Computed values

DFT (PBEsol) predicts that Rh₂Pd₃ in R3̄m, No. 166 (under an applied pressure of 6 GPa) has a mean density of states in a window of roughly ±0.2 eV centred on EF of 1.662 states/eV per atom.
BEEF-vdW gives TaNbPt₂ in C2/m, No. 12 (under biaxial strain of +1.6% in the (001) plane) a mean density of states in a window of roughly ±0.2 eV centred on EF of 0.907 states/eV per atom, an E(ε) − E(0) of 10.64 meV atom⁻¹ and a mean in-plane normal stress in the tension-positive convention of 6.278 GPa.
rSCAN predicts that Nb₃W₃Ga₂ in R32, No. 155 (under biaxial strain of +1% in the (112̄0) plane) has a mean density of states in a window of roughly ±0.2 eV centred on EF of 0.968 states/eV per atom.
DFT-LDA predicts that InGeTe₂ in P4/mmm, No. 123 has a mean density of states in a window of roughly ±0.2 eV centred on EF of 0.495 states/eV per atom and an average vF of 5.504 10⁵ m/s.
rSCAN predicts that Ga₄N₃Sb in P3m1, No. 156 (with the lattice vectors of Ga₄N₃As) has a mean density of states in a window of roughly ±0.2 eV centred on EF of 0.284 states/eV per atom.
r2SCAN meta-GGA gives Nb₃Mo₃AlSn in R3, No. 146 a mean density of states in a window of roughly ±0.2 eV centred on EF of 0.619 states/eV per atom.
AM05 predicts that PdTe (palladium monotelluride) in P6₃mc, No. 186 has a mean density of states in a window of roughly ±0.2 eV centred on EF of 0.854 states/eV per atom.
r2SCAN meta-GGA gives RuNiCu in Imm2 (+0.8% uniaxial strain along [010]) a mean density of states in a window of roughly ±0.2 eV centred on EF of 1.407 states/eV per atom, an average vF of 2.127 10⁵ m/s, an E(ε) − E(0) of 0.242 meV atom⁻¹ and an applied uniaxial stress (σ > 0 for tension) of 0.861 GPa.
HSE06 hybrid DFT predicts that Hf₂TiN₂ in R3̄m, No. 166 has a mean density of states in a window of roughly ±0.2 eV centred on EF of 0.270 states/eV per atom.
DFT (PBEsol) predicts that BaIrRhO₆ in P312, No. 149 (uniaxially strained by +0.5% along [0001]) has a mean density of states in a window of roughly ±0.2 eV centred on EF of 0.666 states/eV per atom, an E(ε) − E(0) of 0.085 meV atom⁻¹ and an applied uniaxial stress (σ > 0 for tension) of 0.376 GPa.
HSE06 hybrid DFT predicts that NiIn₂ in Fm3̄m, No. 225 (under biaxial strain of -1% in the (001) plane) has a mean density of states in a window of roughly ±0.2 eV centred on EF of 0.344 states/eV per atom, an average vF of 12.53 10⁵ m/s, an E(ε) − E(0) of 2.458 meV atom⁻¹ and a mean in-plane normal stress in the tension-positive convention of -2.057 GPa.
optB88-vdW gives Al5N2P2As in R3m (-1% uniaxial strain along [1-100]) a mean density of states in a window of roughly ±0.2 eV centred on EF of 0.043 states/eV per atom.